DFT results

1. SrMg3Si2 [C2/m]: r2SCAN (remark: metallic, and in good metals electrons carry most of the heat) K/μ 1.46, longitudinal wave velocity 6.09 km/s, speed of sound (transverse waves) 3.65 km/s, Debye-averaged speed of sound 4.04 km/s, characteristic Debye temperature Θ 424 K, minimum lattice thermal conductivity 0.93 W/m·K